Simulation summary

Within DFT (r2SCAN), a (110)-oriented SrCoZn2Ga surface in P4/mmm, #123 (outermost layer half a layer of Zn, subsurface SrCoGa) is found to have a surface energy of 1.0 J/m2.

Within DFT (r2SCAN), HfAgAu in P4/mmm, #123 is found to have a magnetisation of 0.021 T and a spin polarisation at Fermi level of 18 %.

Within r2SCAN+U, SrMnB2O5 in Pbca is found to have an electron mass (along c) of 0.47 m_e, an electron mass (along a) of 0.50 m_e and an electron mass (along b) of 0.60 m_e.

Li3Sb(110) (Fm-3m) grown on RbI(110) (Fm-3m), lattice match 2 was studied in r2SCAN+rVV10, where its work of separation equals 0.378 J/m², its shortest distance across equals 2.67 Å and its interface dipole equals 1.87 eV.

Within r2SCAN+U, FeGa2F9 in P-3m1, #164 is found to have an electron density of states mass of 29 m_e, an effective density of conduction states at 300 K of 4e+21 per cm³, a distance to the next conduction band of its spin of 0.00 eV, a hole mass of 1.7 m_e, a hole density of states mass of 3.4 m_e and an effective density of valence states at 300 K of 1.6e+20 per cm³.

MgTi8O16 in P1, #1 was studied in r2SCAN+U, where its elastic constant (C44) equals 64.9 GPa, its elastic constant (C55) equals 65.1 GPa, its elastic constant (C66) equals 64.3 GPa, its elastic constant (C14) equals -9.8 GPa, its elastic constant (C15) equals 10.0 GPa and its elastic constant (C16) equals -1.8 GPa.

Within HSE06 with spin–orbit coupling, holes in C4H5LiO2 in C2/c is found to have a Seebeck coefficient at 600 K (doping 1e+18 per cm³) of 681 μV/K, a Seebeck coefficient at 600 K (doping 1e+19 per cm³) of 483 μV/K and a Seebeck coefficient at 600 K (doping 1e+20 per cm³) of 286 μV/K.

Within DFT (r2SCAN), CaMg2TeO6 in R3, #146 is found to have a distance to the next valence band of 0.01 eV.

Within DFT (r2SCAN), Ba4Os6O18Cl in I23, #197 is found to have a field gradient Vzz (Ba) of 10.6 ×10²¹ V/m², a field gradient's asymmetry (Ba) of 0.00, a quadrupole coupling size (Ba) of 60.7 MHz, a highest NQR line (Ba) of 30.4 MHz and a field gradient Vzz (Cl) of 0.00 ×10²¹ V/m².

BaSr2S3 in Immm, #71 was studied in PET-OMAD-S (machine-learned potential), where its energy of formation equals -2.0 eV/atom.

IrCu4Zn in Cmmm was studied in DFT (r2SCAN), where its plasma frequency equals 5.27 eV, its rms Fermi velocity equals 5.91 ×10⁵ m/s, its resistivity times mean free path equals 11.3 ×10⁻¹⁶ Ω m², its lowest plasma frequency equals 5.05 eV, its highest plasma frequency equals 5.39 eV and its resistivity times mean free path along best axis equals 10.4 ×10⁻¹⁶ Ω m².

Within DFT (r2SCAN), Hg3Ga2S6 in P21, #4 is found to have an electronic permittivity by r2SCAN of 6.66.